Calculated properties

ordered Sr₂.₅Ca₀.₅AlO₄F in Fmm2, #42, V_Ca defect
functional: r²SCAN with HSE06 band edges
free-to-bound emission linewidth at 300 K (electron capture in charge state -1): 0.73 eV

MoH2F8 in P1
functional: DFT-r2SCAN
shear modulus: 4 GPa
Young's modulus E: 9 GPa

TiTa₂MoO₆ in R3, #146
functional: DFT (LDA)
net spin moment: 0.00 μB per atom

Mg4MnTe4S in I-4
functional: DFT-HSE06
high-frequency dielectric constant: 5.01
refractive index n: 2.24
birefringence δ: 0.002
below-bandgap Fresnel reflectance: 0.146
high-frequency polarizability α∞: 41.6 Å³ per formula unit

Ti₅ZnIn₂ in I4/mmm, #139
functional: DFT-r2SCAN
remark: metallic, and in good metals electrons carry most of the heat
K/G: 1.84
longitudinal elastic wave velocity (vl): 5.28 km s⁻¹
shear wave velocity: 2.97 km s⁻¹
mean sound speed: 3.30 km s⁻¹
Debye temperature TD: 376 K
κL,min: 0.91 W/(m·K)

hexagonal Ta₂AlC(0001)/triclinic In₄Sn₃O₁₂(001) Schottky contact
functional: r²SCAN+rVV10 with HSE06 band edges
remark: this method failed a lab check: a barrier's change between two metals on one substrate
electron barrier height: -0.75 eV
hole barrier height: 3.53 eV

Sr₂Rh₄Sn₃As in P4̄m2, #115
functional: DFT-r2SCAN
imaginary part of the interband dielectric function at 0.5 eV: 82
imaginary part of the interband dielectric function at 0.75 eV: 39
imaginary part of the interband dielectric function at 1 eV: 43
imaginary part of the interband dielectric function at 1.25 eV: 30
imaginary part of the interband dielectric function at 1.5 eV: 21
imaginary part of the interband dielectric function at 2 eV: 12

GeW₂O₇ in P2/c, #13
functional: r²SCAN+U+rVV10
ΔEf: -1.99 eV per atom

Ba₂AlBi₂ in Ibam, #72
functional: r²SCAN+rVV10
intraband plasma frequency: 2.10 eV
root-mean-square Fermi velocity: 3.57 ×10⁵ m/s
interconnect figure of merit ρλ: 42.4 ×10⁻¹⁶ Ω m²
lowest plasma frequency ωp: 1.82 eV
largest intraband plasma frequency: 2.43 eV
ρλ product along the best axis: 37.5 ×10⁻¹⁶ Ω m²

NiTiTaO6 in P42nm
functional: r²SCAN+U and HSE06
wavenumber of the most intense infrared band: 558 cm^-1
intensity of the strongest IR band: 3223 km/mol
total infrared intensity: 13249 km/mol
wavenumber of the highest-lying longitudinal polar phonon: 798 cm^-1

BaSrYSbO₆ in P222, #16
functional: DFT-r2SCAN
mean Bader atomic volume of barium: 22.4 Å^3
mean Bader atomic volume of strontium: 17.3 Å^3
mean Bader atomic volume of yttrium: 11.8 Å^3
mean Bader atomic volume of antimony: 8.7 Å^3
mean Bader atomic volume of oxygen: 14.3 Å^3

α-lead dioxide in Pbcn, #60, (010) surface, 14.8 Å thick film
functional: DFT-HSE06
remark: doubtful: it includes the strain energy of another functional's geometry
γ_surf: 0.94 J m⁻²